Calculated properties

Compound, Space group, Case, Theory, Result
cubic perovskite BaNbO₃, "Pm3̄m, cubic", 10 GPa, PBEsol, bulk elastic modulus 232 GPa
monoclinic Al₄La₃Pt₂, "C2/m, monoclinic", -, r²SCAN, unscreened Drude plasma energy 2.80 eV; lowest unscreened intraband plasma energy over electric-field directions 1.99 eV; lowest bulk plasmon energy 12.57 eV; negative of the ratio of the real to the imaginary part of the permittivity at 633 nm 0.22; solar absorptance of an opaque sample 41 %; light transmittance τv of a 10 nm layer 29 %
orthorhombic Cu₂MgSe₄Si, "Pmn2₁, orthorhombic", p-type carriers, r2SCAN+SOC, maximum power factor per unit relaxation time (PF/τ) at 300 K 6.8 ×10¹⁰ W/(m K² s); maximum power factor per unit relaxation time (PF/τ) at 600 K 24 ×10¹⁰ W/(m K² s); maximum power factor per unit relaxation time (PF/τ) at 900 K 38 ×10¹⁰ W/(m K² s)
tetragonal Al₃V₂, "P4/m, tetragonal", "Cd substitutional on Al (next to 6 Al and 6 V), substituted fraction x = 1/18", PBEsol, ΔE_sub 1.00 eV
AgNi(SO4)2, P-1, -, r2SCAN+U, hole effective mass perpendicular to the bc plane 11 m₀; hole effective mass at 4° from [011] 15 m₀; hole effective mass at 2° from [011̄] 31 m₀
Mo6Ni6C, Fd-3m, -, r²SCAN, mean net atomic charge of Mo from Bader analysis 0.63 e; mean net atomic charge of Ni from Bader analysis -0.38 e; mean net atomic charge of C from Bader analysis -1.56 e
Mn3AuN, P-4m2, -1.5% biaxial strain in the (110) plane, PBEsol, net spin moment 0.00 μ_B/atom
MgZn4Se5, P3m1, -, HSE06, HSE06 minimum same-k energy spacing from the lowest conduction band to the next near the conduction band minimum (up to 5 eV) 0.26 eV